DFT results

InAl3Ga4As6Sb2 (Cm, No. 8) | DFT-r2SCAN | electron effective mass 0.08 m0
Na2CrO4·4H2O (P2_1/c, No. 14) | DFT-r2SCAN | electron effective mass 41.00 m0
sodium silver bismuth sulfide (NaAg2Bi3S6) (C2/m, No. 12) | DFT-r2SCAN | electron effective mass 0.28 m0
Sn4Ca2Se3S3 (P2/c, No. 13), superlattice with a 2 + 2 repeat | DFT-PBEsol (remark: doubtful: the gap is so narrow that the bands may be inverted) | electron effective mass 0.16 m0
Rb5SbO4F2 (Amm2, No. 38) | DFT-r2SCAN | electron effective mass 0.56 m0
zinc gallium fluoride (ZnGaF5) (Immm, No. 71), ε = +3% along [100], all other strain components zero | PBEsol+D3(BJ) | electron effective mass 0.42 m0
C12H16N2O4S2 (P2_1, No. 4) | r2SCAN+rVV10 | electron effective mass 20.00 m0
KAsBr3 (C2/m, No. 12) | r2SCAN+rVV10 | electron effective mass 3.10 m0
cesium calcium terbium bromide (CsCaTbBr6) (P-31c, No. 163) | r2SCAN+rVV10 | electron effective mass 6.90 m0
thallium tin sulfide (Tl2Sn2S3) (C2/c, No. 15) | r2SCAN+rVV10 | electron effective mass 0.32 m0
barium manganese titanium oxide (BaMn3Ti18O38) (P-1, No. 2) | r2SCAN+U | electron effective mass 15.00 m0
cadmium lanthanum lead oxide (CdLa2PbO6) (R3, No. 146) | HLE17 | electron effective mass 0.76 m0